DFT-PBE gives tantalum phosphide (TaP) (I41md) a cell volume of 127.4 Å³ and a number of atoms in the cell of 8.
GFN1-xTB (tight binding) predicts that B5NAs4 (Imm2) has a unit cell volume (Z = 2) of 231.0 Å³.
DFT-HSE06 predicts that cobalt carbodiimide (CoCN2) (R-3m) has a conventional cell volume (hexagonal axes, Z = 3) of 106.9 Å³ and a volume per atom of 8.907 Å³.
DFT-PBEsol predicts that SrMgPdZn (R3m) has a unit cell volume (hexagonal axes, 12 atoms) of 285.5 Å³.
TM gives CmCdO2 (P4/mmm) a volume of the unit cell of 59.89 Å³, a number of atoms in the cell of 4 and a volume per atom of 14.97 Å³.
DFT-HSE06 predicts that NiHf (P4/nmm) has a volume of the unit cell (4 atoms) of 64.72 Å³.
DFT-r2SCAN gives Ca3Al2O6 (I4/mmm) a cell volume of 251.9 Å³, a number of formula units Z of 2 and a volume per atom of 11.45 Å³.
DFT-PBEsol gives cubic perovskite strontium metasilicate a cell volume V of 48.75 Å³, a number of atoms in the cell of 5 and a volume per atom of 9.751 Å³.